DFT results

KAuSe2 [P4/mbm] / HSE06 / unit cell volume: 229.6 Å³ / number of atoms in the cell: 8
CsRbPb2 [#142] / r2SCAN+rVV10 / cell volume V: 2857 Å³ / number of formula units Z: 16
half-Heusler TiPtSn / vdW-DF2 / volume of the conventional unit cell: 260.8 Å³ / number of atoms in the cell: 12
La2O(CN2)2 [C2/c] / r2SCAN+rVV10 / unit cell volume (Z = 4): 493.9 Å³ / volume per atom: 13.72 Å³
K3Mn2H2Cl5 [#71] / r2SCAN+rVV10 / unit cell volume (24 atoms): 510.5 Å³ / volume per atom: 21.27 Å³
Ca3Ag3AsP2 [#174] / PET-MAD-S 1.6 (machine-learned potential) / unit-cell volume: 183.6 Å³ / number of atoms in the cell: 9
corundum-type In2O3 [R-3c] / r2SCAN+rVV10 / cell volume V (hexagonal axes, Z = 6): 379.2 Å³ / volume per atom: 12.64 Å³
Ag2PbZnS4 [#82] / r2SCAN+rVV10 / volume of the conventional unit cell: 373.3 Å³ / number of atoms in the cell: 16
Cs2AgCuI4 [#115] / r2SCAN+rVV10 / unit cell volume (8 atoms): 303.5 Å³
Cu2InGaO4 [#58] / r²SCAN / cell volume (16 atoms): 195.8 Å³
NaBVO4 [#82] / r2SCAN+D3(BJ) / volume of the unit cell: 167.8 Å³ / number of formula units Z: 2
PrLuO3 [Pnma] / r²SCAN / conventional cell volume (20 atoms): 288.6 Å³
Li3CoN2 [#71] / r²SCAN / unit cell volume: 108.6 Å³ / number of atoms in the cell: 12
lithium manganese dioxide [#5] / r²SCAN / volume of the unit cell (16 atoms): 142.7 Å³
HgF2 [P42/mnm] / LDA (remark: doubtful: it relaxed to a cell whose proportions differ from the given one's by over 8%) / volume of the unit cell (Z = 2): 94.70 Å³ / volume per atom: 15.78 Å³
LuAgBr4 [#13] / r2SCAN+rVV10 / unit-cell volume: 351.4 Å³ / number of atoms in the cell: 12 / volume per atom: 29.28 Å³
Zr7Rh3 [#186] / r²SCAN / volume of the conventional unit cell: 417.2 Å³ / number of formula units Z: 2 / volume per atom: 20.86 Å³
Bi7Sb [#8] / r2SCAN+rVV10 / unit-cell volume (16 atoms): 560.8 Å³
YGa2 [#191] / PBEsol / volume of the conventional unit cell (Z = 1): 60.62 Å³
Cu2Be2GeO5 [#9] / r²SCAN / volume of the conventional unit cell (160 atoms): 1624 Å³
SnGa [Aem2] / revPBE / volume of the unit cell (Z = 8): 444.3 Å³
cobalt mononitride [#216] / r²SCAN / cell volume: 76.80 Å³ / number of atoms in the cell: 8
CdHe2HfF6 [#225] / SevenNet-l3i5 (machine-learned potential) / unit cell volume: 617.0 Å³ / number of atoms in the cell: 40
Rb2AgAmBr6 [#12] / r2SCAN+rVV10 / unit-cell volume (Z = 2): 684.2 Å³
Zn2SSe [P-4m2] / Stillinger-Weber (force field) / unit-cell volume: 85.90 Å³ / number of formula units Z: 1
ZrTiW2N2 [#38] / r2SCAN+SOC / unit cell volume: 157.9 Å³ / number of atoms in the cell: 12
Fe5Ge2 [C2/m] / r2SCAN+rVV10 / unit cell volume (14 atoms): 172.9 Å³
PrAl2Si2 [#164] / vdW-DF-cx / volume of the unit cell (Z = 1): 105.2 Å³
Pb2HfTiSe6 [P-1] / r2SCAN50 / unit cell volume (10 atoms): 277.9 Å³ / volume per atom: 27.79 Å³
B2 TiFe / MACE-MPA-0 (machine-learned potential) / unit cell volume (Z = 1): 25.81 Å³
TlInV2O6 [#146] / PBEsol+U / unit-cell volume (hexagonal axes, 30 atoms): 667.0 Å³
Co2Pt3CuAl6 [Pmm2] / PBEsol / volume of the conventional unit cell (Z = 1): 157.4 Å³